Simulation summary

Eu3LiSiO4Cl3 (space group Pmna, orthorhombic) by r²SCAN => cell volume V 887.5 Å³, number of atoms in the cell 48
BiAlO4 (space group Cmcm, orthorhombic) by r²SCAN => cell volume V (Z = 4) 287.6 Å³
OsWV6 (space group P4/mmm, tetragonal) by r²SCAN => cell volume V (8 atoms) 108.3 Å³
RuMn4Ti5 (space group P4/mmm, tetragonal) by r²SCAN (remark: doubtful) => cell volume V (Z = 1) 139.0 Å³
Ti2MnFeIr2Al2 (space group P-4m2) by HSE12 (remark: doubtful: the cell isn't fully relaxed) => cell volume V (8 atoms) 111.5 Å³
ytterbium(II) hydride (YbH2) (space group Pnma, orthorhombic) by PET-OMat-S (machine-learned potential) => cell volume V (Z = 4) 123.5 Å³
BiAc2Po (space group P4/mmm, tetragonal) by r²SCAN => cell volume V (4 atoms) 162.5 Å³
InCuPdZr (space group F-43m, cubic) by PBEsol => cell volume V 267.5 Å³, number of atoms in the cell 16, volume per atom 16.72 Å³
W2Sr3O9 (space group R-3c, rhombohedral) by r²SCAN+rVV10 => cell volume V (hexagonal axes) 1100 Å³, number of atoms in the cell 84
NaLiSbNbO6 (space group R3, rhombohedral) by MACE-MPA-0 (machine-learned potential) => cell volume V (hexagonal axes, 30 atoms) 348.3 Å³
MgNa2SiO4 (space group C2221, orthorhombic) by MACE-MPA-0 (machine-learned potential) => cell volume V 429.4 Å³, number of formula units Z 4, volume per atom 13.42 Å³
dihafnium sulfide (Hf2S) (space group P63/mmc, hexagonal) by SevenNet-l3i5 (machine-learned potential) => cell volume V 117.1 Å³, number of formula units Z 2
MnMgP2O7 (space group C2, monoclinic) by r²SCAN => cell volume V (22 atoms) 241.8 Å³
CrLi3Na3Br8 (space group C2/m, monoclinic) by r²SCAN+U+rVV10 => cell volume V 719.1 Å³, number of formula units Z 2
MoSi2C3 (space group P3m1, trigonal) by r²SCAN => cell volume V 67.08 Å³, number of formula units Z 1
Nb2LiNaO6 (space group R3, rhombohedral) by PBE => cell volume V (hexagonal axes) 354.2 Å³, number of formula units Z 3
Al2Cu2ScCa (space group P-3m1, trigonal) by r²SCAN => cell volume V (Z = 1) 115.1 Å³
cubic SrTiO3 (space group Pm-3m) by PBE => cell volume V (Z = 1) 61.33 Å³
B11 AuTi (space group P4/nmm, tetragonal) by HSE06 => cell volume V 66.83 Å³, number of atoms in the cell 4
NbScGe2 (space group Pmn21, orthorhombic) by PET-OMat-S (machine-learned potential) => cell volume V (8 atoms) 143.7 Å³, volume per atom 17.96 Å³
Co2Cu3Al2 (space group R3m) by PET-OMat-S (machine-learned potential) => cell volume V (hexagonal axes, Z = 3) 260.3 Å³, volume per atom 12.40 Å³
In2PtPd (space group Cmcm, orthorhombic) by r²SCAN => cell volume V (16 atoms) 294.6 Å³
TiTaCo4Ni2 (space group Pmm2) by PET-OMat-S (machine-learned potential) => cell volume V 94.50 Å³, number of atoms in the cell 8, volume per atom 11.81 Å³
Pt2SnBi (space group P-6m2) by r²SCAN+rVV10 => cell volume V (4 atoms) 85.28 Å³